formula & symmetry & functional & result \\
\hline
vanadium(IV) oxide & Fm-3m & GGA-PBEsol & unit cell volume 103.6 Å³; number of formula units Z 4 \\
LiYZnAl & F-43m & r²SCAN & unit cell volume 314.7 Å³; number of atoms in the cell 16; volume per atom 19.67 Å³ \\
La3Pt4 & R-3 & r²SCAN & unit cell volume (hexagonal axes, 42 atoms) 980.3 Å³; volume per atom 23.34 Å³ \\
Ta2Ru & I4/mmm & r²SCAN & unit cell volume 98.79 Å³; number of atoms in the cell 6 \\
NbCo2Al5 & I4/mmm & GGA-PBEsol & unit cell volume (Z = 2) 216.0 Å³; volume per atom 13.50 Å³ \\
calcium dicarbide & I4/mmm & PET-MAD (a learned potential that was trained on r2SCAN), at its own relaxed structure and not DFT's & unit cell volume (Z = 2) 97.32 Å³ \\
Sn3CdO4 & P4mm & r2SCAN+rVV10 & unit cell volume 138.4 Å³; number of formula units Z 1; volume per atom 17.29 Å³ \\
MgPd3P16F48 & F-43m & r2SCAN+rVV10 & unit cell volume 4355 Å³; number of atoms in the cell 272; volume per atom 16.01 Å³ \\
Co2SbAsS2 & P21 & MS1 & unit cell volume 185.7 Å³; number of formula units Z 2 \\
Pb3SnO6 & R-3 & MACE-MPA-0 (machine-learned potential) & unit cell volume (hexagonal axes) 452.1 Å³; number of atoms in the cell 30; volume per atom 15.07 Å³ \\
TaNbO5 & Cm & GGA-PBEsol & unit cell volume 193.7 Å³; number of atoms in the cell 14; volume per atom 13.84 Å³ \\
magnesium germanium nitride & R-3m & SevenNet-0 (machine-learned potential) & unit cell volume (hexagonal axes, 12 atoms) 118.4 Å³ \\
Hf3VSi8 & C222 & GGA-PBE & unit cell volume 370.6 Å³; number of formula units Z 2 \\
KYHf2O6 & P4/mmm & MACE-MPA-0 (machine-learned potential) & unit cell volume (Z = 1) 137.1 Å³ \\
CdMg4S5 & R3m & GGA-PBEsol & unit cell volume (hexagonal axes) 689.5 Å³; number of formula units Z 3; volume per atom 22.98 Å³ \\
CuInSi2O6 & R3 & GGA-PBEsol & unit cell volume (hexagonal axes, 30 atoms) 295.2 Å³ \\
Y6C2NTe3 & C2/m & r²SCAN & unit cell volume (24 atoms) 525.8 Å³ \\
3R-tantalum disulphide & - & optB86b-vdW & unit cell volume (hexagonal axes) 174.2 Å³; number of formula units Z 3 \\
CuSi2N3 & Cmc21 & r²SCAN & unit cell volume (Z = 4) 252.4 Å³ \\
trimagnesium diphosphide & R-3c & r2SCAN+rVV10 & unit cell volume (hexagonal axes) 617.7 Å³; number of formula units Z 6 \\
Mg8Cu2AgIn3 & P4/mmm & r²SCAN & unit cell volume (Z = 1) 278.5 Å³ \\
W2CoNiSi2 & Ama2 & r²SCAN & unit cell volume 289.0 Å³; number of formula units Z 4 \\
MgSb2S4 & Pnma & r2SCAN+rVV10 & unit cell volume (Z = 4) 634.8 Å³ \\
YAsO3 & P21/c & r2SCAN+rVV10 & unit cell volume (20 atoms) 263.2 Å³ \\
Hf2ZrCN2 & I4/mmm & PET-MAD-S 1.6 (machine-learned potential) & unit cell volume (Z = 2) 145.6 Å³; volume per atom 12.13 Å³ \\
ScRh2Ge & P4/mmm & r²SCAN & unit cell volume (4 atoms) 59.88 Å³ \\
indium(II) selenide & I4/mcm & N12 & unit cell volume 436.3 Å³; number of atoms in the cell 16 \\
galena (lead monosulfide) & - & MS2 & unit cell volume 208.2 Å³; number of atoms in the cell 8 \\
RuGe & C2/m & SevenNet-l3i5 (machine-learned potential) & unit cell volume 253.5 Å³; number of atoms in the cell 16 \\
Rb2SICl3Br2 & Fmm2 & r²SCAN & unit cell volume 1141 Å³; number of formula units Z 4; volume per atom 31.69 Å³ \\
PtNO2F6 & Cmmm & rVV10 & unit cell volume (Z = 2) 258.9 Å³ \\
Ti2Si & P-62m & PET-OMat-S (machine-learned potential) & unit cell volume (9 atoms) 142.3 Å³ \\